r2SCAN+rVV10 run on (CH4)(S8) (space group Imm2, orthorhombic) finished: volume of the conventional unit cell = 532.7 Å³, number of atoms in the cell = 26, volume per atom = 20.49 Å³
DFT (r2SCAN) run on Si3C5 (space group P-43m) finished: conventional cell volume = 73.28 Å³, number of formula units Z = 1, volume per atom = 9.160 Å³
DFT (PBEsol) run on Ca2Cu4GeAs3 (space group P-4m2, tetragonal) finished: unit cell volume = 170.4 Å³, number of atoms in the cell = 10
DFT (r2SCAN) run on Ag2In (space group C2/c) finished: conventional cell volume = 226.9 Å³, number of formula units Z = 4
HSE12 run on WSi3O8 (space group Immm) finished: volume of the unit cell (Z = 2) = 205.9 Å³
r2SCAN+U run on KFePdF6 (space group P312, trigonal) finished: cell volume = 147.5 Å³, number of formula units Z = 1, volume per atom = 16.39 Å³
PET-OMAD-S (machine-learned potential) run on InBGaAl2P5 (space group R3m) finished: unit cell volume (hexagonal axes) = 584.0 Å³, number of atoms in the cell = 30
DFT (r2SCAN) run on Zn4HgSeTe4 (space group P1) finished: volume of the unit cell = 285.5 Å³, number of formula units Z = 1
SevenNet-0 (machine-learned potential) run on CoPdSn6 (space group R-3) finished: unit cell volume (hexagonal axes, 24 atoms) = 582.8 Å³
DFT (PBE) run on InN (space group F-43m) finished: cell volume = 128.1 Å³, number of formula units Z = 4
DFT (PBEsol) run on Cd2ZnSeTe2 (space group I-4m2) finished: cell volume V (12 atoms) = 360.8 Å³
r2SCAN+U run on Sr3CaMn2O8 (space group P4mm, tetragonal) finished: unit cell volume = 174.9 Å³, number of atoms in the cell = 14
DFT (r2SCAN) run on Li5Nb7S14 (space group C2/c) finished: unit cell volume = 1773 Å³, number of formula units Z = 4
r2SCAN+U run on Sr2Cu2CoAlO7 (space group Ima2, orthorhombic) finished: unit-cell volume (52 atoms) = 637.0 Å³
DFT (r2SCAN) run on Sr2Sc2Si2PN5 (space group P1) finished: unit cell volume = 183.7 Å³, number of formula units Z = 1, volume per atom = 15.31 Å³
r2SCAN+rVV10 run on Cd6PdO8 (space group Fm-3m, cubic) finished: volume of the conventional unit cell = 798.6 Å³, number of atoms in the cell = 60